Simulation summary

tetragonal Au3 Cu4 Ge1 (P4/mmm) by DFT-r2SCAN → Vzz at the Ge nucleus -2.16 ×10²¹ V/m², asymmetry parameter of the electric field gradient at Ge 0.00, Ge NQCC (absolute value) 10.2 MHz, highest Ge NQR frequency 1.71 MHz
tetragonal H8 Mg2 Ra1 Ru1 (P4_2/mmc) by DFT-r2SCAN → Vzz at the Ru nucleus -8.04 ×10²¹ V/m², asymmetry parameter of the electric field gradient at Ru 0.00, Ru NQCC (absolute value) 89.4 MHz, highest Ru NQR frequency 26.8 MHz
trigonal Ba6 Rh2 Te1 (P-31m) by DFT-r2SCAN → Vzz at the Ba nucleus -9.26 ×10²¹ V/m², asymmetry parameter of the electric field gradient at Ba 0.84, Ba NQCC (absolute value) 52.8 MHz, highest Ba NQR frequency 29.4 MHz, Vzz at the Rh nucleus -3.08 ×10²¹ V/m², asymmetry parameter of the electric field gradient at Rh 0.00
orthorhombic Mg1 Ti2 (Cmcm) by DFT-r2SCAN → Vzz at the Mg nucleus 0.90 ×10²¹ V/m², asymmetry parameter of the electric field gradient at Mg 0.74, Mg NQCC (absolute value) 4.35 MHz, highest Mg NQR frequency 1.20 MHz
orthorhombic Au6 Sc1 Zr1 (Pmm2) by DFT-r2SCAN → Vzz at the Sc nucleus 0.46 ×10²¹ V/m², asymmetry parameter of the electric field gradient at Sc 0.85, Sc NQCC (absolute value) 2.42 MHz, highest Sc NQR frequency 0.479 MHz, Vzz at the Zr nucleus 0.62 ×10²¹ V/m², asymmetry parameter of the electric field gradient at Zr 0.75
tetragonal B2 La1 Ni1 Ru1 (I-4m2) by DFT-r2SCAN → Vzz at the B nucleus 0.88 ×10²¹ V/m², asymmetry parameter of the electric field gradient at B 0.88, B NQCC (absolute value) 0.860 MHz, highest B NQR frequency 0.482 MHz
monoclinic C8H12Br2O4 (P2_1/c) by r2SCAN+rVV10 → Vzz at the Br nucleus 74.6 ×10²¹ V/m², asymmetry parameter of the electric field gradient at Br 0.03, Br NQCC (absolute value) 557 MHz, highest Br NQR frequency 278 MHz
monoclinic Ba1 Ce1 N4 Tc1 (P2_1/m) by DFT-r2SCAN → Vzz at the Ba nucleus -7.92 ×10²¹ V/m², asymmetry parameter of the electric field gradient at Ba 0.23, Ba NQCC (absolute value) 45.2 MHz, highest Ba NQR frequency 22.8 MHz, Vzz at the Tc nucleus -7.03 ×10²¹ V/m², asymmetry parameter of the electric field gradient at Tc 0.03
orthorhombic Co1 Ir1 La2 Mg4 (Amm2) by DFT-r2SCAN → Vzz at the Co nucleus -4.38 ×10²¹ V/m², Co NQCC (absolute value) 44.5 MHz, highest Co NQR frequency 9.28 MHz
rhombohedral Br8 Ca1 K3 Tl3 (R-3m) by r2SCAN+rVV10 → Vzz at the Ca nucleus 0.031 ×10²¹ V/m², asymmetry parameter of the electric field gradient at Ca 0.00, Ca NQCC (absolute value) 0.031 MHz, highest Ca NQR frequency 0.007 MHz
rhombohedral Ca1 Cl6 Pa1 (R-3) by r2SCAN+rVV10 → Vzz at the Ca nucleus -0.079 ×10²¹ V/m², asymmetry parameter of the electric field gradient at Ca 0.00, Ca NQCC (absolute value) 0.078 MHz, highest Ca NQR frequency 0.017 MHz, Vzz at the Cl nucleus 4.97 ×10²¹ V/m², asymmetry parameter of the electric field gradient at Cl 0.35
monoclinic I1 Ni1 O6 Sr1 (C2) by DFT-r2SCAN → Vzz at the Sr nucleus -6.69 ×10²¹ V/m², asymmetry parameter of the electric field gradient at Sr 0.11, Sr NQCC (absolute value) 49.3 MHz, highest Sr NQR frequency 8.21 MHz, Vzz at the Ni nucleus -8.60 ×10²¹ V/m², asymmetry parameter of the electric field gradient at Ni 0.12
monoclinic Ag3 Br6 Fe1 (P2_1) by r2SCAN+U+rVV10 → Vzz at the Fe nucleus -1.67 ×10²¹ V/m², asymmetry parameter of the electric field gradient at Fe 0.36
Hg2PaF7 (Cc) by r2SCAN+rVV10 → Vzz at the Pa nucleus 36.6 ×10²¹ V/m², asymmetry parameter of the electric field gradient at Pa 0.94
K2NbBr4F2 (C2/m) by r2SCAN+rVV10 → Vzz at the K nucleus -0.27 ×10²¹ V/m², asymmetry parameter of the electric field gradient at K 0.39, K NQCC (absolute value) 0.399 MHz, highest K NQR frequency 0.205 MHz, Vzz at the Nb nucleus -6.50 ×10²¹ V/m², asymmetry parameter of the electric field gradient at Nb 0.06
orthorhombic Ag1 Sc1 Se3 Sn1 (Pnma) by r2SCAN+rVV10 → Vzz at the Ag nucleus -12.5 ×10²¹ V/m², asymmetry parameter of the electric field gradient at Ag 0.22, Vzz at the Sc nucleus -2.80 ×10²¹ V/m², asymmetry parameter of the electric field gradient at Sc 0.67, Sc NQCC (absolute value) 14.9 MHz, highest Sc NQR frequency 3.04 MHz
Ni2PdCu9 (P4/mmm) by DFT-r2SCAN → Vzz at the Pd nucleus -0.28 ×10²¹ V/m², asymmetry parameter of the electric field gradient at Pd 0.00, Pd NQCC (absolute value) 4.40 MHz, highest Pd NQR frequency 1.32 MHz
hexagonal In3 Sr1 (P6_3/mmc) by DFT-r2SCAN → Vzz at the Sr nucleus -0.47 ×10²¹ V/m², asymmetry parameter of the electric field gradient at Sr 0.00, Sr NQCC (absolute value) 3.47 MHz, highest Sr NQR frequency 0.578 MHz, Vzz at the In nucleus 2.49 ×10²¹ V/m², asymmetry parameter of the electric field gradient at In 0.64
Ba5Al5P (P-6m2) by DFT-r2SCAN → Vzz at the P nucleus -1.72 ×10²¹ V/m², asymmetry parameter of the electric field gradient at P 0.00
V3W3Cr (P-1) by DFT-r2SCAN → Vzz at the Cr nucleus -0.45 ×10²¹ V/m², asymmetry parameter of the electric field gradient at Cr 0.24, Cr NQCC (absolute value) 1.63 MHz, highest Cr NQR frequency 0.821 MHz
Zr2RuAg (P4/mmm) by DFT-r2SCAN → Vzz at the Zr nucleus 0.29 ×10²¹ V/m², asymmetry parameter of the electric field gradient at Zr 0.00, Zr NQCC (absolute value) 1.23 MHz, highest Zr NQR frequency 0.369 MHz, Vzz at the Ru nucleus -0.61 ×10²¹ V/m², asymmetry parameter of the electric field gradient at Ru 0.00
Y6MnSn2 (P-62m) by DFT-r2SCAN → Vzz at the Mn nucleus 3.95 ×10²¹ V/m², asymmetry parameter of the electric field gradient at Mn 0.00, Mn NQCC (absolute value) 31.5 MHz, highest Mn NQR frequency 9.45 MHz, Vzz at the Sn nucleus 4.77 ×10²¹ V/m², asymmetry parameter of the electric field gradient at Sn 0.00
monoclinic Ba1 O7 Si2 Ti1 (C2) by DFT-r2SCAN → Vzz at the Ba nucleus -17.8 ×10²¹ V/m², asymmetry parameter of the electric field gradient at Ba 0.92, Ba NQCC (absolute value) 101 MHz, highest Ba NQR frequency 57.4 MHz, Vzz at the Ti nucleus -6.66 ×10²¹ V/m², asymmetry parameter of the electric field gradient at Ti 0.21
tetragonal Br2 Cl4 K2 W1 (I4/m) by r2SCAN+U+rVV10 → Vzz at the K nucleus -0.116 ×10²¹ V/m², asymmetry parameter of the electric field gradient at K 0.00, K NQCC (absolute value) 0.169 MHz, highest K NQR frequency 0.084 MHz, Vzz at the W nucleus -17.3 ×10²¹ V/m², asymmetry parameter of the electric field gradient at W 0.00